Computed values

When HfCo2Ga5 in I4/mmm is calculated with r2SCAN meta-GGA, the reflectivity (450 nm) is 47 %, the reflectivity (550 nm) is 50 %, the reflectivity (633 nm) is 50 % and the reflectivity (650 nm) is 50 %.
We ran r2SCAN meta-GGA on CaPtGa2Al in Imm2 and found that its reflectivity (450 nm) is 50 %, its reflectivity (550 nm) is 67 %, its reflectivity (633 nm) is 68 % and its reflectivity (650 nm) is 67 %.
We ran r2SCAN meta-GGA on La2NiPt3Sb4 in P-4m2 and found that its reflectivity (450 nm) is 45 %, its reflectivity (550 nm) is 49 %, its reflectivity (633 nm) is 52 % and its reflectivity (650 nm) is 52 %.
We ran r2SCAN meta-GGA on Hf2PdCu3Al2 in P-4m2 and found that its reflectivity (450 nm) is 37 %, its reflectivity (550 nm) is 45 %, its reflectivity (633 nm) is 53 % and its reflectivity (650 nm) is 53 %.